First-principles data

r2SCAN+rVV10 predicts that RbAuS₃ (rubidium gold sulfide) [#15] has an E above hull of 34 meV/atom, an atomisation energy per atom of 3.30 eV per atom, a volumetric mass density of 4.69 g/cm3 and a formation enthalpy with spin-orbit coupling of -0.522 eV per atom. r2SCAN predicts that FeTh₈S₁₇ (iron thorium sulfide) [#12] has an E above hull of 7 meV/atom, an atomisation energy per atom of 6.11 eV per atom, a volumetric mass density of 6.53 g/cm3 and a formation enthalpy with spin-orbit coupling of -2.169 eV per atom. r2SCAN predicts that NaInF4 [P31] has an E above hull of 0.0 meV/atom, an atomisation energy per atom of 4.07 eV per atom and a volumetric mass density of 4.54 g/cm3. r2SCAN gives ZnHfF6 [R-3] an E above hull of 10 meV/atom, an atomisation energy per atom of 5.15 eV per atom, a volumetric mass density of 5.13 g/cm3 and a formation enthalpy with spin-orbit coupling of -3.507 eV per atom. r2SCAN gives Li₂RaSe₂ (lithium radium selenide) [#139] an E above hull of 10 meV/atom, an atomisation energy per atom of 3.68 eV per atom, a volumetric mass density of 5.47 g/cm3 and a formation enthalpy with spin-orbit coupling of -1.745 eV per atom. r2SCAN predicts that K₃Ho₂ScO₆ (potassium holmium scandium oxide) [#12] (remark: 4f levels left out) has an E above hull of 11 meV/atom and a volumetric mass density of 5.41 g/cm3. r2SCAN+rVV10 predicts that CaIrBr₆ (calcium iridium bromide) [#12] has an E above hull of 96 meV/atom, an atomisation energy per atom of 3.30 eV per atom, a volumetric mass density of 4.44 g/cm3 and a formation enthalpy with spin-orbit coupling of -0.972 eV per atom. r2SCAN+rVV10 gives C₁₆H₁₁Cl₃O₅ [#2] an E above hull of 233 meV/atom, an atomisation energy per atom of 5.11 eV per atom and a volumetric mass density of 1.73 g/cm3. r2SCAN predicts that AgCd2AlO4 [I-42m] has an E above hull of 93 meV/atom, an atomisation energy per atom of 4.12 eV per atom and a volumetric mass density of 6.14 g/cm3. r2SCAN gives Mg2Co2In [P4/mbm] an E above hull of 160 meV/atom, an atomisation energy per atom of 2.97 eV per atom and a volumetric mass density of 5.53 g/cm3. r2SCAN predicts that SrBiPaO₂ (strontium bismuth protactinium oxide) [#107] has an E above hull of 0.0 meV/atom, an atomisation energy per atom of 5.94 eV per atom, a volumetric mass density of 8.82 g/cm3 and a formation enthalpy with spin-orbit coupling of -2.735 eV per atom. r2SCAN gives Cs₂MnGaH₆ (cesium manganese gallium hydride) [#164] an E above hull of 64 meV/atom, an atomisation energy per atom of 2.33 eV per atom and a volumetric mass density of 4.19 g/cm3.